Simulation summary

crystal & space group & method & result \\
\hline
ZnAg$_{4}$ & Immm, orthorhombic & DFT (PBEsol) & unit cell volume 161.3 Å³; number of formula units Z 2; volume per atom 16.13 Å³ \\
RbEuCl3 & Pnma & DFT (PBE) & conventional cell volume 680.4 Å³; number of formula units Z 4; volume per atom 34.02 Å³ \\
PdSiSe & Pca2$_{1}$, orthorhombic & r2SCAN meta-GGA & unit cell volume 214.4 Å³; number of formula units Z 4 \\
Zr$_{2}$Ru$_{5}$AlB$_{2}$ & P4/mbm, tetragonal & r2SCAN meta-GGA & volume of the conventional unit cell 266.2 Å³; number of atoms in the cell 20 \\